First-principles data

compound & space group & method & result \\
\hline
C$_{30}$H$_{36}$Br$_2$N$_2$O$_4$ & P$\bar{1}$, no. 2 & SevenNet-0+D3(BJ) (machine-learned potential) & unit cell volume 668.6 Å³; number of formula units Z 1; volume per atom 9.035 Å³ \\
Ge2 Ir1 La1 Sn1 & I4mm, no. 107 & HSE06 & unit cell volume 215.4 Å³; number of atoms in the cell 10 \\
anatase HfO2 & I41/amd & PBE & unit cell volume (12 atoms) 171.9 Å³ \\
Ca2 Ga1 Ir1 N1 & P4/mmm, no. 123 & HISS & unit cell volume 94.92 Å³; number of atoms in the cell 5; volume per atom 18.98 Å³ \\